BeAu (Pm-3m) by PBEsol → bulk elastic modulus 168 GPa
SCl6 (I-4, #82) by r²SCAN+D4 → ρ_calc 2.00 g/cm3, signed distance to the hull of all other phases (positive above) 12 meV per atom